Calculated properties

1. Y3ScO6 [Cmc2_1, No. 36], at T = 600 K: r2SCAN cubic forces at classical thermal displacements percent of harmonic 21, four phonon percent of heat carrying phonons scattering 13, tunnelling percent of conductivity 29
2. sodium yttrium sulfate (NaY(SO4)2) [P2_1/m, No. 11], at T = 300 K: r2SCAN cubic forces at classical thermal displacements percent of harmonic 13
3. ordered Ba0.5Ca0.5F [R-3m, No. 166], at T = 300 K: r2SCAN cubic forces at classical thermal displacements percent of harmonic 29, four phonon percent of heat carrying phonons scattering 9, tunnelling percent of conductivity 2
4. CuInCr4Se8 [F-43m], at 600 K: r2SCAN cubic forces at classical thermal displacements percent of harmonic 24, four phonon percent of heat carrying phonons scattering 13, tunnelling percent of conductivity 7
5. LaMn3Ga4O12 [Im-3, No. 204], at T = 600 K: r²SCAN+U cubic forces at classical thermal displacements percent of harmonic 19
6. dicalcium silicide (Ca2Si) [Fm-3m, No. 225], at T = 300 K: r2SCAN cubic forces at classical thermal displacements percent of harmonic 18, four phonon percent of heat carrying phonons scattering 5, tunnelling percent of conductivity 2
7. Ba2FeUO6 [Fm-3m, No. 225], at T = 600 K: r²SCAN+U cubic forces at classical thermal displacements percent of harmonic 19, four phonon percent of heat carrying phonons scattering 21, tunnelling percent of conductivity 20
8. AsP3 [Cm, No. 8], at T = 600 K: r²SCAN+rVV10 cubic forces at classical thermal displacements percent of harmonic 21, four phonon percent of heat carrying phonons scattering 19, tunnelling percent of conductivity 1
9. Cu3NbTe2S2 [Cmm2, No. 35], at T = 600 K: r2SCAN cubic forces at classical thermal displacements percent of harmonic 27, four phonon percent of heat carrying phonons scattering 19, tunnelling percent of conductivity 3
10. Ba2SrTeO6 [C2/m, No. 12], at T = 300 K: r2SCAN cubic forces at classical thermal displacements percent of harmonic 14, four phonon percent of heat carrying phonons scattering 28, tunnelling percent of conductivity 30
11. LaScS3 [Pnma], at 300 K: r2SCAN cubic forces at classical thermal displacements percent of harmonic 16, four phonon percent of heat carrying phonons scattering 7, tunnelling percent of conductivity 14
12. Fe12O13 [P1, No. 1], at T = 600 K: r²SCAN+U cubic forces at classical thermal displacements percent of harmonic 27, four phonon percent of heat carrying phonons scattering 9
13. LiBaBO3 [P2_1/c, No. 14], at T = 300 K: r2SCAN cubic forces at classical thermal displacements percent of harmonic 16
14. lithium magnesium orthosilicate (Li2MgSiO4) [P2_1/c, No. 14], at T = 300 K: r2SCAN cubic forces at classical thermal displacements percent of harmonic 15, four phonon percent of heat carrying phonons scattering 5, tunnelling percent of conductivity 6
15. FePdSbO6 [P-31c, No. 163], at T = 600 K: r²SCAN+U cubic forces at classical thermal displacements percent of harmonic 18, four phonon percent of heat carrying phonons scattering 8, tunnelling percent of conductivity 9
16. langasite-type Ca3Al3NbSi2O14, at T = 300 K: r2SCAN cubic forces at classical thermal displacements percent of harmonic 14, four phonon percent of heat carrying phonons scattering 18, tunnelling percent of conductivity 44
17. Cu2CdSiTe2S2 [Fmm2, No. 42], at T = 300 K: r2SCAN cubic forces at classical thermal displacements percent of harmonic 21, four phonon percent of heat carrying phonons scattering 15, tunnelling percent of conductivity 4
18. M-fergusonite erbium niobate, at T = 300 K: r2SCAN cubic forces at classical thermal displacements percent of harmonic 14, four phonon percent of heat carrying phonons scattering 7, tunnelling percent of conductivity 8
19. ScInF6 [R-3, No. 148], at T = 300 K: r2SCAN cubic forces at classical thermal displacements percent of harmonic 21, four phonon percent of heat carrying phonons scattering 18, tunnelling percent of conductivity 12
20. nickel tetrachloroaluminate (NiAl2Cl8) [C2/c, No. 15], at T = 300 K: r²SCAN+U+rVV10 cubic forces at classical thermal displacements percent of harmonic 19, four phonon percent of heat carrying phonons scattering 16, tunnelling percent of conductivity 18
21. sodium zinc orthosilicate (Na2ZnSiO4) [Pc, No. 7], at T = 600 K: r2SCAN cubic forces at classical thermal displacements percent of harmonic 24, four phonon percent of heat carrying phonons scattering 19, tunnelling percent of conductivity 22
22. Si7C [P-43m], at 300 K: r2SCAN cubic forces at classical thermal displacements percent of harmonic 14, four phonon percent of heat carrying phonons scattering 5, tunnelling percent of conductivity 0.00
23. Mg4Nb2O9 [P-3c1, No. 165], at T = 300 K: r2SCAN cubic forces at classical thermal displacements percent of harmonic 15, four phonon percent of heat carrying phonons scattering 5, tunnelling percent of conductivity 8
24. BaMn2O3 [Immm, No. 71], at T = 600 K: r²SCAN+U cubic forces at classical thermal displacements percent of harmonic 28, four phonon percent of heat carrying phonons scattering 16, tunnelling percent of conductivity 18